Calculated properties

DFT (r2SCAN) predicts that rhombohedral ScNbZn17 (space group No. 160) has a Bader volume averaged over Sc sites of 12.7 Å3, a Bader volume averaged over Nb sites of 18.2 Å3 and a Bader volume averaged over Zn sites of 14.5 Å3.

r²SCAN with HSE06 band edges gives germanium on the beryllium site (Ge_Be) in chalcopyrite BeGeN2 (atomic chemical potentials pinned by the products of host decomposition) (remark: further charges may be stable) an E_f(q = +2, EF = E_VBM) of -2.17 eV and an E_f(q = 0, EF = E_VBM) of 5.12 eV.

DFT (r2SCAN) predicts that rhombohedral CrTi3S6 (space group No. 148) has a plasma frequency of 2.14 eV, an rms Fermi velocity ⟨v_F²⟩^(1/2) of 2.81 ×10⁵ m/s, an electrical resistivity times electron MFP of 31.4 ×10⁻¹⁶ Ω m², a smallest principal plasma frequency of 1.10 eV, a maximum plasma energy ħω_p of 2.51 eV and a ρλ along the most favorable axis of 23.4 ×10⁻¹⁶ Ω m².

DFT (PBEsol) predicts that monoclinic KIBr (space group No. 12) has an average ε∞ of 3.104 and a zero-frequency electronic refractive index (directional average) of 1.762.

hybrid DFT (HSE06) predicts that hexagonal Ga2S3 has a calculated band gap of 2.93 eV. In experiments on Ga2S3 (Cc), the band gap is 3.4 eV.

r²SCAN with HSE06 band edges predicts that an interstitial phosphorus atom (P_i) in rutile TiO2 (at the chemical potential limit most favorable to the defect) (remark: further charges may be stable) has an E_f(q = +5, EF = E_VBM) of -12.98 eV and an E_f(q = +4, EF = E_VBM) of -9.82 eV.

DFT (r2SCAN) predicts that tetragonal MgIn2Al (space group No. 99) has an ε′(633 nm) of -44 and an absorptive part ε2 of the complex permittivity for 633 nm light of 15.

MEAM (force field) gives the orthorhombic VPd5 (010) surface (space group No. 65) (11.4 Å thin film) a γ_surf of 1.77 J/m^2.